* trigonal V6C2N [#162], (0001) surface, top layer N, then 3 V: DFT (r2SCAN) work function Φ 4.85 eV
* orthorhombic TmRuGe [#62], (001) surface, top layer Tm, then Ge: DFT (r2SCAN) work function Φ 2.95 eV
* cubic Nb3Sb2Te5 [#217], (100) surface: DFT (r2SCAN) work function Φ 4.79 eV
* C15 NdPt2, (111) surface, top layer Nd, then 3 Pt: DFT (r2SCAN) work function Φ 2.39 eV
* cubic VWMo2 [#225], (100) surface, top layer 2 Mo, then VW: DFT (r2SCAN) work function Φ 3.87 eV
* cubic Nb3Ir [#223], (100) surface, top layer half a plane of Nb, then Nb2Ir: DFT (r2SCAN) work function Φ 4.12 eV
* WRu2Si, film with its surfaces parallel to the (110) planes, about 8 Å thick (on the ordered crystal's own axes), with Ni for the outermost Ru: hybrid DFT (HSE06) work function Φ 4.45 eV
* monoclinic Y4CoAg [#15], (110) surface, 13.5 Å film: hybrid DFT (HSE06) work function Φ 3.18 eV
* tetragonal Ti5FeSb2 [#140], (100) surface, top layer Ti, then Sb: DFT (r2SCAN) work function Φ 4.02 eV
* GdIr2 [Fd-3m], (111) surface, ending in half a plane of Gd over Ir: DFT (r2SCAN) work function Φ 3.70 eV
* tetragonal Tb2InGe2 [#127], (100) surface: DFT (r2SCAN) work function Φ 3.85 eV
* rhombohedral Sc4Ir3Zn [#166], (10-11) surface, top layer Sc, then Ir, Sc, Ir, Sc and Ir: DFT (r2SCAN) work function Φ 3.06 eV